Calculations on C<sub>B</sub> (9-fold site) in V<sub>2</sub>MoB<sub>4</sub> (Immm) (1 in 20) with DFT-LDA (remark: doubtful: it includes the strain energy of another functional's geometry) yield a ΔE<sub>sub</sub> of 1.71 eV.
With HSE, we obtain for Cu<sub>Zn</sub> in Mg<sub>2</sub>ZnS<sub>2</sub>Se (Cmc2<sub>1</sub>) (1 in 8) a ΔE<sub>sub</sub> of 2.02 eV.